{"formula": "L12 Pt3Mn", "sg": "No. 221", "xc": "DFT-PBEsol", "magnetic moment [μB/formula unit]": 4.18}
{"formula": "FePdNi2", "sg": "No. 25", "xc": "AM05", "remark": "another spin order may be lower", "net moment per formula unit [μB]": 4.63}
{"formula": "PdCo", "sg": "No. 156", "xc": "DFT (LDA)", "remark": "another spin order may be lower", "M_tot [μB per formula unit]": 2.10}
{"formula": "Na2NiO2", "sg": "Cmc21", "xc": "DFT-PBEsol", "magnetic moment per formula unit [μB]": 0.00}
{"formula": "BaLaNiSbO6", "sg": "Cm", "xc": "DFT-HSE06", "remark": "another spin order may be lower", "net moment per formula unit [μB]": 2.0}
{"formula": "Li5NiN2", "sg": "No. 164", "xc": "DFT-PBE", "magnetic moment [μB/formula unit]": 1.00}
{"formula": "MnRh2Al4", "sg": "No. 166", "xc": "mBEEF", "remark": "other calculations of this phase find no net moment", "magnetic moment per formula unit [μB]": 3.32}
{"formula": "Pt4TlAs4P2", "sg": "No. 15", "xc": "DFT-r2SCAN", "magnetic moment per formula unit [μB]": 0.00}